Calculated properties

Formula & Symmetry & Method & Result \\
\hline
Ti$_4$GeN$_2$ & #63 & phonons alone in r²SCAN, at 300 K & mean free path of electrons at 300 K in r2SCAN, with any correction for spin-orbit coupling 4.5 nm; phonon-limited resistivity at 300 K 43.21 μΩ cm \\
Sn$_2$LiTe$_3$ & #71 & the Boltzmann equation for a metal (on r²SCAN's electron-phonon coupling, with PBEsol's spin-orbit correction) & mean free path of electrons at 300 K in r2SCAN, with any correction for spin-orbit coupling 3.5 nm; phonon-limited resistivity at 300 K 82.03 μΩ cm; resistivity at 300 K of a square wire 8 nm wide in r2SCAN, with any correction for spin-orbit coupling 75.7 μΩ cm; Drude lifetime of the electrons at 300 K in r2SCAN, with any correction for spin-orbit coupling 5.5 fs; ratio of the highest to the lowest resistivity by direction in r2SCAN, with any correction for spin-orbit coupling 2.26; phonon-limited resistivity at 300 K along the best direction in r2SCAN, with any correction for spin-orbit coupling 59.40 μΩ cm \\
Al$_4$Au$_8$Y & #139 & the Boltzmann equation for a metal (on r²SCAN's electron-phonon coupling, with PBEsol's spin-orbit correction) & mean free path of electrons at 300 K in r2SCAN, with any correction for spin-orbit coupling 4.2 nm; phonon-limited resistivity at 300 K 40.62 μΩ cm; resistivity at 300 K of a square wire 8 nm wide in r2SCAN, with any correction for spin-orbit coupling 41.0 μΩ cm; Drude lifetime of the electrons at 300 K in r2SCAN, with any correction for spin-orbit coupling 5.9 fs; ratio of the highest to the lowest resistivity by direction in r2SCAN, with any correction for spin-orbit coupling 1.59; phonon-limited resistivity at 300 K along the best direction in r2SCAN, with any correction for spin-orbit coupling 30.53 μΩ cm \\
Ni$_2$MgSb & #225 & the Boltzmann equation for a metal (on r²SCAN's electron-phonon coupling, with PBEsol's spin-orbit correction) & mean free path of electrons at 300 K in r2SCAN, with any correction for spin-orbit coupling 7.2 nm; phonon-limited resistivity at 300 K 19.86 μΩ cm; resistivity at 300 K of a square wire 8 nm wide in r2SCAN, with any correction for spin-orbit coupling 37.6 μΩ cm; Drude lifetime of the electrons at 300 K in r2SCAN, with any correction for spin-orbit coupling 7.6 fs; ratio of the highest to the lowest resistivity by direction in r2SCAN, with any correction for spin-orbit coupling 1.00; phonon-limited resistivity at 300 K along the best direction in r2SCAN, with any correction for spin-orbit coupling 19.86 μΩ cm \\
Zr$_2$Hf$_5$N$_2$ & #12 & the Boltzmann equation for a metal (on r²SCAN's electron-phonon coupling, with PBEsol's spin-orbit correction) & mean free path of electrons at 300 K in r2SCAN, with any correction for spin-orbit coupling 1.5 nm; phonon-limited resistivity at 300 K in r2SCAN, with any correction for spin-orbit coupling 153.18 μΩ cm; resistivity at 300 K of a square wire 8 nm wide in r2SCAN, with any correction for spin-orbit coupling 145.8 μΩ cm; Drude lifetime of the electrons at 300 K in r2SCAN, with any correction for spin-orbit coupling 5.7 fs; ratio of the highest to the lowest resistivity by direction in r2SCAN, with any correction for spin-orbit coupling 1.55; phonon-limited resistivity at 300 K along the best direction in r2SCAN, with any correction for spin-orbit coupling 126.86 μΩ cm \\